Simulation summary

Formula & Space group & Functional & Result \\
\hline
AgSi$_{23}$ & #223 & DFT-r2SCAN & average Ag Bader charge 0.17 e; average Si Bader charge -0.01 e \\
MgPd2Ga4 & P42/mnm & DFT-r2SCAN & average Mg Bader charge 1.57 e; average Pd Bader charge -1.14 e; average Ga Bader charge 0.18 e \\
La$_{2}$Ni$_{2}$In$_{3}$ & #12 & DFT-r2SCAN & average La Bader charge 1.27 e; average Ni Bader charge -0.79 e; average In Bader charge -0.32 e \\
SrPb2SnBr8 & P2/m & r2SCAN+rVV10 & average Sr Bader charge 1.60 e; average Pb Bader charge 1.23 e; average Sn Bader charge 1.23 e; average Br Bader charge -0.66 e \\
La$_{3}$RhAg & #62 & DFT-r2SCAN & average La Bader charge 1.12 e; average Rh Bader charge -1.87 e; average Ag Bader charge -1.49 e \\
Tl3OF & P21/m & r2SCAN+rVV10 & average Tl Bader charge 0.65 e; average O Bader charge -1.17 e; average F Bader charge -0.79 e \\
Zr6TaIr5 & Cmmm & DFT-r2SCAN & average Zr Bader charge 1.58 e; average Ta Bader charge -0.46 e; average Ir Bader charge -1.80 e \\
Sr$_{2}$ZrSnO$_{6}$ & #14 & DFT-r2SCAN & average Sr Bader charge 1.62 e; average Zr Bader charge 2.65 e; average Sn Bader charge 2.57 e; average O Bader charge -1.41 e \\
BaYCuSeS$_{2}$ & #63 & DFT-r2SCAN & average Ba Bader charge 1.49 e; average Y Bader charge 1.99 e; average Cu Bader charge 0.35 e; average Se Bader charge -1.21 e; average S Bader charge -1.31 e \\
MgCdO$_{2}$ & #166 & DFT-r2SCAN & average Mg Bader charge 1.75 e; average Cd Bader charge 1.22 e; average O Bader charge -1.48 e \\
KRuBr$_{6}$ & #216 & r2SCAN+rVV10 & average K Bader charge 0.88 e; average Ru Bader charge 1.21 e; average Br Bader charge -0.35 e \\
C$_{12}$H$_{28}$N$_{6}$NiO$_{6}$ & #2 & r2SCAN+rVV10 & average N Bader charge -0.59 e; average H Bader charge 0.09 e; average Ni Bader charge 1.15 e; average C Bader charge 0.37 e; average O Bader charge -0.78 e \\
AgAl$_{7}$ & #2 & DFT-r2SCAN & average Ag Bader charge -1.12 e; average Al Bader charge 0.16 e \\
BaNd$_{2}$NiO$_{5}$ & #71 & r2SCAN+U & average Ba Bader charge 1.56 e; average Nd Bader charge 2.12 e; average Ni Bader charge 1.25 e; average O Bader charge -1.41 e \\
CoFe3Sb2(PO4)6 & R3 & r2SCAN+U & average Co Bader charge 1.83 e; average Fe Bader charge 2.08 e; average Sb Bader charge 2.10 e; average P Bader charge 3.89 e; average O Bader charge -1.48 e \\
BaCuSn$_{4}$ & #63 & DFT-r2SCAN & average Ba Bader charge 1.19 e; average Cu Bader charge -0.30 e; average Sn Bader charge -0.22 e \\